{"compound": "alpha-VSr₂O₄", "method": "r²SCAN+U", "one-dimensional r.m.s. amplitude of vibration of strontium atoms at 0 K [Å]": 0.039, "one-dimensional r.m.s. amplitude of vibration of vanadium atoms at 0 K [Å]": 0.037, "one-dimensional r.m.s. amplitude of vibration of oxygen atoms at 0 K [Å]": 0.059}
{"compound": "Ni₂Ca₃O₇", "space_group": "No. 36", "method": "r²SCAN+U", "one-dimensional r.m.s. amplitude of vibration of calcium atoms at 0 K [Å]": 0.048, "one-dimensional r.m.s. amplitude of vibration of nickel atoms at 0 K [Å]": 0.035, "one-dimensional r.m.s. amplitude of vibration of oxygen atoms at 0 K [Å]": 0.059}